Simulation summary

1. In$_6$S$_7$ (space group P2$_1$/m): AMSET without the carriers' screening of phonons (r2SCAN's bands fitted to HSE06's, with spin-orbit coupling) share of polar phonons in the pure crystal's scattering of holes at 600 K 96 %, ratio of the best axis's peak power factor with holes at 600 K by AMSET to the worst axis's at that doping 3.8, peak power factor with holes at 600 K by AMSET along the best axis 2.4 μW/(cm K²), conductivity with 10¹⁹ holes per cm³ at 600 K by AMSET 16 S/cm, mobility with 10¹⁹ holes per cm³ at 600 K by AMSET 10 cm²/(V s)
2. inverse spinel SnZn$_2$O$_4$ (space group Imma): AMSET without the carriers' screening of phonons (r2SCAN's bands fitted to HSE06's, with spin-orbit coupling) share of polar phonons in the pure crystal's scattering of holes at 600 K 94 %, ratio of the best axis's peak power factor with holes at 600 K by AMSET to the worst axis's at that doping 54.2, peak power factor with holes at 600 K by AMSET along the best axis 10.3 μW/(cm K²), conductivity with 10¹⁹ holes per cm³ at 600 K by AMSET 2 S/cm, mobility with 10¹⁹ holes per cm³ at 600 K by AMSET 1 cm²/(V s)